{"compound": "tetragonal Hf₄Nb₄NiPd₃", "space_group": "I4mm, no. 107", "method": "r2SCAN", "unit-cell volume [Å³]": 426.8, "number of atoms in the cell": 24, "volume per atom [Å³]": 17.78}
{"compound": "rhombohedral Na₄LaNp₃Se₈", "space_group": "R3̄m, no. 166", "method": "r2SCAN+rVV10", "unit cell volume (hexagonal axes, Z = 3) [Å³]": 1295, "volume per atom [Å³]": 26.98}
{"compound": "HgZn2In", "space_group": "F-43m", "method": "PET-OMat-S (machine-learned potential)", "volume of the conventional unit cell (Z = 4) [Å³]": 356.8}
{"compound": "monoclinic Zn₂Ge₂AsP₃", "space_group": "C2, no. 5", "method": "r2SCAN", "volume of the unit cell [Å³]": 328.1, "number of atoms in the cell": 16}
{"compound": "tetragonal SrThN₂", "space_group": "I4₁/amd, no. 141", "method": "r2SCAN+rVV10", "unit cell volume (16 atoms) [Å³]": 287.7}
{"compound": "trigonal Sn₃S₂Se₄", "space_group": "P3m1, no. 156", "method": "r2SCAN+D3(BJ)", "conventional cell volume [Å³]": 226.4, "number of formula units Z": 1}
{"compound": "tetragonal SrCa₂Ga₃", "space_group": "P4/mmm, no. 123", "method": "MS-B86bl", "unit cell volume [Å³]": 161.0, "number of formula units Z": 1}
{"compound": "rhombohedral NiCu₆Zn₁₂", "space_group": "R3̄, no. 148", "method": "r2SCAN", "cell volume (hexagonal axes) [Å³]": 743.3, "number of atoms in the cell": 57, "volume per atom [Å³]": 13.04}
{"compound": "trigonal NaNiMoF₆", "space_group": "P3̄1c, no. 163", "method": "r2SCAN+U", "unit cell volume (18 atoms) [Å³]": 238.0}
{"compound": "tetragonal CaPt₂AlSi", "space_group": "P4/nmm, no. 129", "method": "r2SCAN", "unit cell volume [Å³]": 179.3, "number of formula units Z": 2}
{"compound": "inverse perovskite Ca₃TlN", "method": "r2SCAN", "volume of the unit cell (5 atoms) [Å³]": 118.8}
{"compound": "orthorhombic Sc₆IrGa₅", "space_group": "Cmmm, no. 65", "method": "r2SCAN", "volume of the unit cell (Z = 2) [Å³]": 437.8, "volume per atom [Å³]": 18.24}
{"compound": "tetragonal Rb₃CdH₅", "space_group": "I4/mcm, no. 140", "method": "r2SCAN+D4", "conventional cell volume [Å³]": 752.6, "number of formula units Z": 4}
{"compound": "Ru3ZrSi2", "space_group": "P-3m1", "method": "PBEsol", "unit-cell volume (Z = 1) [Å³]": 82.67}
{"compound": "Ti3Fe", "space_group": "Immm", "method": "MACE-MPA-0 (machine-learned potential)", "unit cell volume (8 atoms) [Å³]": 118.4}
{"compound": "Ta2PdSb3", "space_group": "P-4m2", "method": "HSE06", "unit cell volume (6 atoms) [Å³]": 120.5}
{"compound": "rhombohedral Er₂Rh₃Ge", "space_group": "R3̄m, no. 166", "method": "r2SCAN", "cell volume (hexagonal axes, Z = 3) [Å³]": 310.9}
{"compound": "orthorhombic Li₂Ga₂SeTe₃", "space_group": "Fmm2, no. 42", "method": "MACE-MPA-0 (machine-learned potential)", "unit cell volume [Å³]": 851.9, "number of formula units Z": 4, "volume per atom [Å³]": 26.62}
{"compound": "Mg2PN3", "space_group": "Cmc21", "method": "HSE06", "volume of the conventional unit cell [Å³]": 258.0, "number of formula units Z": 4, "volume per atom [Å³]": 10.75}
{"compound": "tetragonal MoNi₂Ga", "space_group": "P4/mmm, no. 123", "method": "r2SCAN", "volume of the unit cell [Å³]": 49.55, "number of atoms in the cell": 4, "volume per atom [Å³]": 12.39}
{"compound": "monoclinic Sc₆In₃PN₂", "space_group": "C2/m, no. 12", "method": "SOGGA11", "unit-cell volume (24 atoms) [Å³]": 467.6}
{"compound": "Co8Ir15Zn9", "space_group": "P3m1", "method": "r2SCAN", "unit cell volume (Z = 1) [Å³]": 425.9}
{"compound": "monoclinic Sc₄SiGe₃", "space_group": "Cm, no. 8", "method": "PET-OMAD-S (machine-learned potential)", "unit cell volume [Å³]": 293.0, "number of atoms in the cell": 16, "volume per atom [Å³]": 18.31}
{"compound": "KRb3Zn2Se4", "space_group": "Cm", "method": "r2SCAN0+SOC", "cell volume [Å³]": 629.3, "number of formula units Z": 2, "volume per atom [Å³]": 31.47}